r²SCAN run on Ca4NdO(BO3)3 in Cm finished: hole effective mass along the b axis = 2.0 m_e, hole mass along an axis tilted 17° from [101] = 2.3 m_e, hole mass along an axis tilted 26° from [10−1] = 8.7 m_e